Within r2SCAN, Y$_2$Cu$_3$In (Cm) is found to have a unit cell volume of 233.8 Å³ and a number of formula units Z of 2.
Within PBEsol, MgTa2O6 (C2/m) is found to have a unit cell volume of 222.2 Å³ and a number of formula units Z of 2.
Within PET-OMAD-S (machine-learned potential), chalcopyrite-type ZnSiP$_2$ is found to have a conventional cell volume (16 atoms) of 299.5 Å³ and a volume per atom of 18.72 Å³.
Heusler ZrNi2In (Fm-3m) was studied in LDA, where its cell volume V (16 atoms) equals 234.3 Å³.
Within PET-OMat-S+D3(BJ) (machine-learned potential), Cs$_2$HgTe (Fm$\bar{3}$m) is found to have a conventional cell volume (Z = 4) of 706.2 Å³.
PtSb (Fm$\bar{3}$m) was studied in PET-MAD-S 1.6 (machine-learned potential), where its conventional cell volume (8 atoms) equals 168.5 Å³.
Within r2SCAN, Co$_3$B$_4$ (Immm) is found to have a unit cell volume (Z = 2) of 106.4 Å³.
Mg$_2$ZnP$_2$ (P3m1) was studied in r2SCAN+rVV10, where its unit cell volume (5 atoms) equals 90.70 Å³.